{"formula": "CoMnY₂", "sg": "R3m", "xc": "r2SCAN+rVV10", "remark": "metallic, and in good metals electrons carry most of the heat", "bulk/shear modulus ratio": 2.61, "vl [km/s]": 3.97, "speed of sound (transverse waves) [km/s]": 2.00, "average sound velocity [km/s]": 2.24, "ΘD [K]": 234, "amorphous limit of the lattice thermal conductivity [W/(m K)]": 0.54}
{"formula": "In₂AgMg₂", "sg": "Amm2", "xc": "r2SCAN", "g(EF) [per eV per atom]": 0.34}